Simulation summary

AgBi2F11 [Ibam]; r2SCAN meta-GGA; CIELAB lightness L* 49; a* value -3; b* -7; C* 8
RbSb3Se5 [Pnma]; r²SCAN+rVV10 shifted to the HSE06 gap; n∞ 3.61; high-frequency dielectric constant ε∞ 13.0; refractive index at 589 nm 4.71; Δn(λ → ∞) 0.272; optical birefringence at 589 nm 1.042; direct absorption onset at α = 1 μm⁻¹ 1.22 eV
mercury sulfide [Pmn21]; r²SCAN+rVV10 shifted to the HSE06 gap; calculated energy difference ΔE (absorption onset minus band gap) 0.21 eV; direct absorption onset at α = 10 μm⁻¹ 2.46 eV; absorption coefficient at 589 nm from direct transitions 4.8 per μm; ideal solar conversion efficiency of a 0.5 micron thick PV cell without phonon-assisted absorption 25.6 %
K2Li4BiSb [Pmm2], -2.25% uniaxial strain along [001]; r2SCAN meta-GGA; volume per atom 28.0 Å³ per atom
Ba3InAs3 [Pnma]; r²SCAN+rVV10 and r²SCAN; Fröhlich polaron constant α of conduction electrons 1.05; e⁻ polaron binding energy 21 meV; polaron-renormalized electron effective mass 0.52 mₑ; Frohlich coupling strength for holes 1.08; polaron binding energy for holes 21 meV; polaron-renormalised hole mass 0.55 mₑ
TlSnNb2S4 [Pmm2]; r²SCAN+rVV10; net magnetic moment μ 0.00 μ_B/atom
LiIO2F2 [Cmcm]; r2SCAN meta-GGA; distance between the nearest iodine and oxygen atoms 1.79 angstrom; distance between the nearest lithium and oxygen atoms 1.97 angstrom; distance between the nearest iodine and fluorine atoms 2.03 angstrom
Y3Fe3Bi [P63/m]; r2SCAN meta-GGA; free-carrier plasma frequency 1.82 eV; r.m.s. Fermi speed 2.18 ×10⁵ m/s; ρ0 × λ 35.5 ×10⁻¹⁶ Ω m²; minimum plasma frequency 1.71 eV; maximum plasma frequency 2.03 eV; ρ × λ (best axis) 28.8 ×10⁻¹⁶ Ω m²